Computed values

| crystal | space group | functional | remark | total magnetic moment per formula unit [μB] |
|---|---|---|---|---|
| Sc4TaN5 | Immm | r²SCAN | - | 0.00 |
| Fe2GaC | P63/mmc | r²SCAN | - | 0.00 |
| Li2AuAl3 | P3m1 | GGA-PBEsol | - | 0.00 |
| SrSbS2F | P21/m | r²SCAN+rVV10 | - | 0.00 |
| Fe2BiSbO8 | Immm | HISS | not the ground state | 10.00 |
| Co3Al | Fm-3m | GGA-PBEsol | - | 4.00 |
| Sr16UTa6TcO24N8 | P2 | r²SCAN | - | 0.00 |
| In3GaN4 | Pmn21 | HSE06+D3 | - | 0.00 |